Calculated properties

With DFT-r2SCAN, we obtain for La₄TiN₅ (space group I4) a reflectance (450 nm) of 27 %, a reflectance (550 nm) of 24 %, a reflectance (633 nm) of 22 % and a reflectance (650 nm) of 22 %. Calculations on MgRhZn₄ (space group F-43m) with DFT-r2SCAN yield a reflectance (450 nm) of 53 %, a reflectance (550 nm) of 54 %, a reflectance (633 nm) of 41 % and a reflectance (650 nm) of 40 %. Calculations on Ta₃Mo₇ (space group C2/m) with DFT-r2SCAN yield a reflectance (450 nm) of 59 %, a reflectance (550 nm) of 57 %, a reflectance (633 nm) of 58 % and a reflectance (650 nm) of 59 %. Calculations on Cr₃S₄ (space group Fd-3m) with DFT-r2SCAN yield a reflectance (450 nm) of 21 %, a reflectance (550 nm) of 29 %, a reflectance (633 nm) of 33 % and a reflectance (650 nm) of 35 %. Calculations on Ta₃ZnC₂ (space group P6₃/mmc) with DFT-r2SCAN yield a reflectance (450 nm) of 50 %, a reflectance (550 nm) of 58 %, a reflectance (633 nm) of 58 % and a reflectance (650 nm) of 57 %. Calculations on Ti₂MoPd (space group Fm-3m) with DFT-r2SCAN yield a reflectance (450 nm) of 65 %, a reflectance (550 nm) of 59 %, a reflectance (633 nm) of 56 % and a reflectance (650 nm) of 57 %. With DFT-r2SCAN, we obtain for Ba₂Mg₃AlSn₄ (space group P-4m2) a reflectance (450 nm) of 57 %, a reflectance (550 nm) of 53 %, a reflectance (633 nm) of 47 % and a reflectance (650 nm) of 47 %. Calculations on YTaCo₄B₄ (space group P4/mmm) with DFT-r2SCAN yield a reflectance (450 nm) of 48 %, a reflectance (550 nm) of 51 %, a reflectance (633 nm) of 55 % and a reflectance (650 nm) of 55 %. Calculations on Pd₆AuBi₃ (space group C2/m) with DFT-r2SCAN yield a reflectance (450 nm) of 56 %, a reflectance (550 nm) of 57 %, a reflectance (633 nm) of 59 % and a reflectance (650 nm) of 59 %. Calculations on BaSn₂ (space group P6₃/mmc) with DFT-r2SCAN yield a reflectance (450 nm) of 51 %, a reflectance (550 nm) of 49 %, a reflectance (633 nm) of 48 % and a reflectance (650 nm) of 48 %. Calculations on Hf₄CP₂N (space group P-3m1) with DFT-r2SCAN yield a reflectance (450 nm) of 46 %, a reflectance (550 nm) of 47 %, a reflectance (633 nm) of 52 % and a reflectance (650 nm) of 52 %. Calculations on Y₂Si₃ (space group Cmcm) with DFT-r2SCAN yield a reflectance (450 nm) of 47 %, a reflectance (550 nm) of 57 %, a reflectance (633 nm) of 59 % and a reflectance (650 nm) of 60 %. With DFT-r2SCAN, we obtain for Mg₂ZrRh₄Ga (space group P4/mmm) a reflectance (450 nm) of 50 %, a reflectance (550 nm) of 51 %, a reflectance (633 nm) of 54 % and a reflectance (650 nm) of 54 %. With DFT-r2SCAN, we obtain for Mg₂Au₈Sb (space group C2/m) a reflectance (450 nm) of 67 %, a reflectance (550 nm) of 73 %, a reflectance (633 nm) of 74 % and a reflectance (650 nm) of 75 %. With DFT-r2SCAN, we obtain for RhIrGaAl (space group F-43m) a reflectance (450 nm) of 43 %, a reflectance (550 nm) of 45 %, a reflectance (633 nm) of 45 % and a reflectance (650 nm) of 45 %. Calculations on Tb₅Mg₂₄ (space group I-43m) with DFT-r2SCAN yield a reflectance (450 nm) of 70 %, a reflectance (550 nm) of 68 %, a reflectance (633 nm) of 74 % and a reflectance (650 nm) of 74 %. With DFT-r2SCAN, we obtain for La2RuRh3P4 (space group P-4m2) a reflectance (450 nm) of 42 %, a reflectance (550 nm) of 46 %, a reflectance (633 nm) of 46 % and a reflectance (650 nm) of 45 %. Calculations on BaTaS3 (space group Pm-3m) with DFT-r2SCAN yield a reflectance (450 nm) of 35 %, a reflectance (550 nm) of 21 %, a reflectance (633 nm) of 16 % and a reflectance (650 nm) of 15 %. With r2SCAN+rVV10, we obtain for BaCuMgTe3 (space group Cmcm) a reflectance (450 nm) of 25 %, a reflectance (550 nm) of 19 %, a reflectance (633 nm) of 13 % and a reflectance (650 nm) of 12 %. Calculations on YNiPdGe₂ (space group I-4m2) with DFT-r2SCAN yield a reflectance (450 nm) of 45 %, a reflectance (550 nm) of 40 %, a reflectance (633 nm) of 44 % and a reflectance (650 nm) of 46 %. Calculations on V2Mn2Ga (space group I4mm) with DFT-r2SCAN yield a reflectance (450 nm) of 51 %, a reflectance (550 nm) of 52 %, a reflectance (633 nm) of 52 % and a reflectance (650 nm) of 52 %. With DFT-r2SCAN, we obtain for Ti₆AlP₂ (space group P-62m) a reflectance (450 nm) of 49 %, a reflectance (550 nm) of 45 %, a reflectance (633 nm) of 60 % and a reflectance (650 nm) of 60 %. With DFT-r2SCAN, we obtain for ScHfMo₄ (space group F-43m) a reflectance (450 nm) of 62 %, a reflectance (550 nm) of 68 %, a reflectance (633 nm) of 65 % and a reflectance (650 nm) of 65 %. With DFT-r2SCAN, we obtain for ScZr₅Ru₄ (space group P4/mmm) a reflectance (450 nm) of 48 %, a reflectance (550 nm) of 53 %, a reflectance (633 nm) of 54 % and a reflectance (650 nm) of 54 %. Calculations on Ni4AuN (space group C2/c) with DFT-r2SCAN yield a reflectance (450 nm) of 49 %, a reflectance (550 nm) of 54 %, a reflectance (633 nm) of 56 % and a reflectance (650 nm) of 57 %. With DFT-r2SCAN, we obtain for Hf₅Zr₂N₂ (space group C2/m) a reflectance (450 nm) of 48 %, a reflectance (550 nm) of 53 %, a reflectance (633 nm) of 56 % and a reflectance (650 nm) of 56 %. With DFT-r2SCAN, we obtain for Ba₃Pd₄Ag₂ (space group C2/m) a reflectance (450 nm) of 43 %, a reflectance (550 nm) of 47 %, a reflectance (633 nm) of 47 % and a reflectance (650 nm) of 47 %. Calculations on Sn₄SbAsTe₂ (space group P2/m) with r2SCAN+rVV10 yield a reflectance (450 nm) of 77 %, a reflectance (550 nm) of 70 %, a reflectance (633 nm) of 74 % and a reflectance (650 nm) of 75 %. Calculations on SrCuZnGa (space group R3m) with DFT-r2SCAN yield a reflectance (450 nm) of 46 %, a reflectance (550 nm) of 45 %, a reflectance (633 nm) of 53 % and a reflectance (650 nm) of 56 %. Calculations on ZrCuP (space group I4/mmm) with DFT-r2SCAN yield a reflectance (450 nm) of 45 %, a reflectance (550 nm) of 48 %, a reflectance (633 nm) of 45 % and a reflectance (650 nm) of 45 %. Calculations on ZrCu₃Al₂ (space group P6/mmm) with DFT-r2SCAN yield a reflectance (450 nm) of 41 %, a reflectance (550 nm) of 45 %, a reflectance (633 nm) of 51 % and a reflectance (650 nm) of 52 %. Calculations on Pt2InSb (space group P-6m2) with DFT-r2SCAN yield a reflectance (450 nm) of 54 %, a reflectance (550 nm) of 54 %, a reflectance (633 nm) of 57 % and a reflectance (650 nm) of 57 %.